compound & space group & functional & lowest q = 0 optical phonon frequency ν$_{opt}$ (minus sign if imaginary) [cm^-1] \\
\hline
lithium strontium phosphide LiSrP & P4/nmm & r²SCAN & 101.3 \\